Simulation summary

We ran DFT-r2SCAN on PdMg2F8 [C2/m] (at 600 K) and found that its third-order force as a percentage of the second-order force for classical thermal displacements is 23, its Γ_4ph as a percentage of Γ_total for heat-carrying phonons is 23 and its percent of lattice heat conduction due to interband phonon tunneling is 20.
We ran DFT-r2SCAN on Na2PdCl4 (sodium tetrachloropalladate) [P4/ncc] (at 300 K) and found that its third-order force as a percentage of the second-order force for classical thermal displacements is 24, its Γ_4ph as a percentage of Γ_total for heat-carrying phonons is 10 and its percent of lattice heat conduction due to interband phonon tunneling is 25.
We ran r2SCAN+rVV10 on CaBaS2 [R-3m] (at 300 K) and found that its third-order force as a percentage of the second-order force for classical thermal displacements is 18, its Γ_4ph as a percentage of Γ_total for heat-carrying phonons is 7 and its percent of lattice heat conduction due to interband phonon tunneling is 2.
We ran DFT-r2SCAN on SrAl4O7 (strontium dialuminate) [C2/c] (at 300 K) and found that its third-order force as a percentage of the second-order force for classical thermal displacements is 14, its Γ_4ph as a percentage of Γ_total for heat-carrying phonons is 6 and its percent of lattice heat conduction due to interband phonon tunneling is 7.
When α-germanium selenide (at 600 K) is calculated with r2SCAN+rVV10, the third-order force as a percentage of the second-order force for classical thermal displacements is 26, the Γ_4ph as a percentage of Γ_total for heat-carrying phonons is 20 and the percent of lattice heat conduction due to interband phonon tunneling is 6.
We ran r2SCAN+rVV10 on Bi2Te3 (bismuth telluride) [R3m] (at 600 K) and found that its third-order force as a percentage of the second-order force for classical thermal displacements is 29, its Γ_4ph as a percentage of Γ_total for heat-carrying phonons is 14 and its percent of lattice heat conduction due to interband phonon tunneling is 10.
We ran r2SCAN+rVV10 on NbS4 [C2/c] (at 300 K) and found that its third-order force as a percentage of the second-order force for classical thermal displacements is 16, its Γ_4ph as a percentage of Γ_total for heat-carrying phonons is 12 and its percent of lattice heat conduction due to interband phonon tunneling is 3.
When HTB-iron(III) fluoride (at 600 K) is calculated with r2SCAN+U, the third-order force as a percentage of the second-order force for classical thermal displacements is 27, the Γ_4ph as a percentage of Γ_total for heat-carrying phonons is 24 and the percent of lattice heat conduction due to interband phonon tunneling is 40.
When HgLiPO4 [P-421m] (at 600 K) is calculated with r2SCAN+rVV10, the third-order force as a percentage of the second-order force for classical thermal displacements is 21, the Γ_4ph as a percentage of Γ_total for heat-carrying phonons is 26 and the percent of lattice heat conduction due to interband phonon tunneling is 23.
When SnCs2As2O6 [P-3m1] (at 600 K) is calculated with DFT-r2SCAN, the third-order force as a percentage of the second-order force for classical thermal displacements is 24, the Γ_4ph as a percentage of Γ_total for heat-carrying phonons is 18 and the percent of lattice heat conduction due to interband phonon tunneling is 21.
When CrCoS2 [P-4m2] (at 300 K) is calculated with r2SCAN+rVV10, the third-order force as a percentage of the second-order force for classical thermal displacements is 19, the Γ_4ph as a percentage of Γ_total for heat-carrying phonons is 12 and the percent of lattice heat conduction due to interband phonon tunneling is 0.00.
We ran r2SCAN+U on NbCoSr4O8 [Cmmm] (at 300 K) and found that its third-order force as a percentage of the second-order force for classical thermal displacements is 14, its Γ_4ph as a percentage of Γ_total for heat-carrying phonons is 8 and its percent of lattice heat conduction due to interband phonon tunneling is 6.
When Lu2CuS2O14Te2 [P-1] (at 300 K) is calculated with DFT-r2SCAN, the third-order force as a percentage of the second-order force for classical thermal displacements is 14, the Γ_4ph as a percentage of Γ_total for heat-carrying phonons is 17 and the percent of lattice heat conduction due to interband phonon tunneling is 13.
We ran DFT-r2SCAN on LiLaC2O6 [C2/c] (at 600 K) and found that its third-order force as a percentage of the second-order force for classical thermal displacements is 19.
We ran DFT-r2SCAN on Er2SrO4 [Pnma] (at 300 K) and found that its third-order force as a percentage of the second-order force for classical thermal displacements is 15, its Γ_4ph as a percentage of Γ_total for heat-carrying phonons is 7 and its percent of lattice heat conduction due to interband phonon tunneling is 7.
When Bi2AcK3S6 [C2/m] (at 300 K) is calculated with r2SCAN+rVV10, the third-order force as a percentage of the second-order force for classical thermal displacements is 20, the Γ_4ph as a percentage of Γ_total for heat-carrying phonons is 16 and the percent of lattice heat conduction due to interband phonon tunneling is 17.
We ran DFT-r2SCAN on SrMnSbF [P4/nmm] (at 300 K) and found that its third-order force as a percentage of the second-order force for classical thermal displacements is 22, its Γ_4ph as a percentage of Γ_total for heat-carrying phonons is 7 and its percent of lattice heat conduction due to interband phonon tunneling is 2.
When AgBSe2 [P-1] (at 300 K) is calculated with r2SCAN+rVV10, the third-order force as a percentage of the second-order force for classical thermal displacements is 19, the Γ_4ph as a percentage of Γ_total for heat-carrying phonons is 22 and the percent of lattice heat conduction due to interband phonon tunneling is 16.
When SrS2 (strontium disulfide) [I4/mcm] (at 600 K) is calculated with DFT-r2SCAN, the third-order force as a percentage of the second-order force for classical thermal displacements is 27, the Γ_4ph as a percentage of Γ_total for heat-carrying phonons is 13 and the percent of lattice heat conduction due to interband phonon tunneling is 8.
We ran DFT-r2SCAN on SrGeIrO6 [P-31c] (at 600 K) and found that its third-order force as a percentage of the second-order force for classical thermal displacements is 19, its Γ_4ph as a percentage of Γ_total for heat-carrying phonons is 9 and its percent of lattice heat conduction due to interband phonon tunneling is 10.
When BaGa2Se4 [I422] (at 600 K) is calculated with r2SCAN+rVV10, the third-order force as a percentage of the second-order force for classical thermal displacements is 27, the Γ_4ph as a percentage of Γ_total for heat-carrying phonons is 16 and the percent of lattice heat conduction due to interband phonon tunneling is 9.
When Zn2SnO4 (zinc orthostannate) [Cmmm] (at 600 K) is calculated with DFT-r2SCAN, the third-order force as a percentage of the second-order force for classical thermal displacements is 24, the Γ_4ph as a percentage of Γ_total for heat-carrying phonons is 22 and the percent of lattice heat conduction due to interband phonon tunneling is 9.
We ran DFT-r2SCAN on La4K5Si4O16F [I-4] (at 600 K) and found that its third-order force as a percentage of the second-order force for classical thermal displacements is 22, its Γ_4ph as a percentage of Γ_total for heat-carrying phonons is 14 and its percent of lattice heat conduction due to interband phonon tunneling is 45.
We ran r2SCAN+U on CaNiC2O6 [R-3] (at 300 K) and found that its third-order force as a percentage of the second-order force for classical thermal displacements is 13, its Γ_4ph as a percentage of Γ_total for heat-carrying phonons is 10 and its percent of lattice heat conduction due to interband phonon tunneling is 5.